DFT results

r2SCAN meta-GGA gives Ca2Ni3IrSn4 (space group P-4m2, #115) a unit cell volume (Z = 1) of 200.1 Å³ and a volume per atom of 20.01 Å³.
optPBE-vdW predicts that ZrNi2Si3 (space group I4/mmm, #139) has a cell volume V (Z = 4) of 345.1 Å³.
MACE-MPA-0 (machine-learned potential) gives GeZr2O6 (space group C222, #21) a unit cell volume of 415.2 Å³, a number of atoms in the cell of 18 and a volume per atom of 23.07 Å³.
HSE06 hybrid DFT predicts that Ca4Sn3O10 (space group I4/mmm, #139) has a unit cell volume of 451.1 Å³ and a number of formula units Z of 2.
DFT-LDA predicts that paraelectric antimony sulfide iodide has a conventional cell volume (12 atoms) of 331.7 Å³ and a volume per atom of 27.64 Å³.
EAM (force field) predicts that W5Mo (space group P-3m1, #164) has a unit cell volume (Z = 1) of 95.26 Å³ and a volume per atom of 15.88 Å³.
HISS gives Nb2Ru (space group Fmmm) a cell volume V of 195.2 Å³ and a number of atoms in the cell of 12.
r2SCAN meta-GGA gives TiAl2Ru3 (space group P4/mmm) a volume of the conventional unit cell (6 atoms) of 82.09 Å³ and a volume per atom of 13.68 Å³.
DFT-LDA gives titanium(IV) sulfide (TiS2) (space group P42/mnm, #136) a volume of the conventional unit cell (Z = 2) of 110.5 Å³.
r2SCAN meta-GGA predicts that Y3PdAl5 (space group P-62m) has a unit-cell volume (Z = 1) of 185.6 Å³.
GGA-PBEsol predicts that Co2NiGa (space group P4/mmm) has a unit-cell volume (Z = 1) of 44.24 Å³.
r2SCAN meta-GGA predicts that half-Heusler ZrRhBi has a volume of the unit cell of 262.9 Å³, a number of atoms in the cell of 12 and a volume per atom of 21.91 Å³.